Q: What does MACE-MPA-0 (machine-learned potential) give for SrYZn2Si2 (space group P-3m1)?
A: The lowest optical-branch frequency at the BZ center (negative for an imaginary mode) is 97.55 cm-1.

Task: estimate the GAM result for Cr3N (space group P6322).
Answer: lowest optical-branch frequency at the BZ center (negative for an imaginary mode) 161.1 cm-1

Task: estimate the r²SCAN result for Pd2InGa2 (space group P-3m1).
Answer: unsigned quadrupole coupling constant (QCC) of In 442 MHz, max. NQR freq. (In) 73.7 MHz, main component V$_{zz}$ of the EFG tensor at Ga -10.3 ×10²¹ V/m², Ga quadrupolar asymmetry parameter η$_Q$ 0.00, unsigned quadrupole coupling constant (QCC) of Ga 42.8 MHz and max. NQR freq. (Ga) 21.4 MHz

Task: estimate the r²SCAN result for triclinic O$_{12}$Yb$_4$Zr$_3$ (space group No. 1).
Answer: magnitude of m$_s$(Yb) with SOC 0.85 Bohr magnetons

Task: estimate the r²SCAN result for the (001) surface of Sr2Al (space group C2/m) (ending in Sr over Sr and Al).
Answer: surface formation energy 0.33 J/m^2

Experiment gives O2Si (amorphous) a mean surface energy of 0.259 J/m² (296 K, surface enthalpy, dried precipitated silica gel, heat of solution calorimetry).
Task: estimate the r²SCAN result for cubic O$_2$Si (110) (space group No. 229).
Answer: surface formation energy 1.18 J/m^2

Q: What does GGA-PBEsol give for tetragonal Fe$_4$MgSn$_6$ (100) (space group No. 121) (9.8 Å film)?
A: The DOS within ~0.2 eV of E$_F$ is 0.794 states/eV per atom and the maximum spin magnetic moment on a single atom is 2.369 Bohr magnetons.

Task: estimate the r²SCAN result for monoclinic CoGd$_2$Ge$_2$ (space group No. 12).
Answer: mean E$_{vac}$ for a set of vacancies 1.84 eV